DFT results

We ran DFT-r2SCAN on CsAu$_{3}$S$_{2}$ (R$\bar{3}$m) and found that its net moment per formula unit is 0.00 μB.

When Cr$_{2}$PBr$_{2}$I (Pmm2) is calculated with DFT (LDA) (remark: another spin order may be lower), the total magnetic moment per formula unit is 6.00 μB.

We ran DFT-r2SCAN on CrTi$_{2}$N$_{3}$ (Immm) (remark: the magnetic order is undecided) and found that its magnetic moment per formula unit is 2.00 μB.

We ran DFT-HSE06 on RbTaO$_{3}$ (R$\bar{3}$) and found that its net moment is 0.00 μB/formula unit.

When Cr$_{3}$GaN (P$\bar{4}$m2) is calculated with DFT-r2SCAN, the total spin moment is 0.00 μB per formula unit.

When monoclinic CdSiO$_{3}$ is calculated with r2SCAN+rVV10, the total magnetic moment is 0.00 μB/formula unit.

When BaNiF$_{4}$ (Cmc2$_{1}$) is calculated with DFT-PBEsol (remark: in its own antiferromagnetic order), the total spin moment per formula unit is 0.00 μB.

We ran vdW-DF-cx on LuAuOSe (Cmme) and found that its net moment is 0.00 μB/formula unit.

We ran DFT-r2SCAN on orthorhombic intermetallic GdIrAl₂ (Cmcm) and found that its magnetic moment per formula unit is 7.5 μB.

We ran DFT-HSE06 on Li3N (Pm-3m) and found that its net moment is 0.00 μB per formula unit.

When ZrIr2Fe (P4/mmm) is calculated with LDA+SOC (remark: another spin order may be lower), the total spin moment per formula unit is 1.56 μB.

We ran DFT-PBEsol on FeIr$_{3}$ (Pm$\bar{3}$m) (remark: doubtful; other calculations of this phase find no net moment) and found that its net magnetic moment is 0.79 μB/formula unit.

When AlVMoO$_{4}$ (Imma) is calculated with r2SCAN+U, the total spin moment per formula unit is 0.00 μB.

We ran WC on Co$_{2}$NiSn (P4/mmm) (remark: another spin order may be lower) and found that its net moment is 2.09 μB per formula unit.

When LaThBiN (P4/nmm) is calculated with DFT-r2SCAN, the total magnetic moment per formula unit is 0.00 μB.

We ran rSCAN on SrMoF$_{6}$ (P312) and found that its total spin moment is 2.0 μB per formula unit.

We ran DFT-r2SCAN on AgZnAuI$_{4}$ (I$\bar{4}$) and found that its total spin moment per formula unit is 0.00 μB.

We ran DFT-r2SCAN on YF$_{3}$ (Cmcm) and found that its net moment is 0.00 μB/formula unit.

We ran DFT-r2SCAN on NaSiBO4 (Pca21) and found that its total spin moment is 0.00 μB/formula unit.

When NbNi$_{4}$IrCuTe$_{2}$ (I$\bar{4}$m2) is calculated with DFT-r2SCAN, the total spin moment is 0.00 μB per formula unit.

When Fe$_{2}$Pt$_{2}$PdNi$_{2}$ (C2/m) is calculated with DFT-r2SCAN, the total magnetic moment is 8.65 μB per formula unit.

We ran WC on WFe$_{2}$Al (Fm$\bar{3}$m) (remark: not the ground state) and found that its total magnetic moment per formula unit is 0.89 μB.

When Ag$_{3}$TcCl$_{7}$ (Cm) is calculated with r2SCAN+rVV10, the net magnetic moment is 0.00 μB per formula unit.

When SrCuSbOSe$_{2}$ (P2$_{1}$/m) is calculated with r2SCAN+rVV10, the total magnetic moment per formula unit is 0.00 μB.